Al3Ni2CoZr2Hf (Amm2, No. 38) / DFT-PBEsol / volume of the unit cell: 277.1 Å³ / number of formula units Z: 2 / volume per atom: 15.39 Å³
GaAu3Te4 (I-42m, No. 121) / DFT-r2SCAN / cell volume V: 479.4 Å³ / number of formula units Z: 2
Co2BaAs2 (Fmmm, No. 69) / DFT-r2SCAN / unit cell volume: 385.1 Å³ / number of formula units Z: 4
Nb5Ir (Cmmm) / SevenNet-l3i5 (machine-learned potential) / unit-cell volume (12 atoms): 212.4 Å³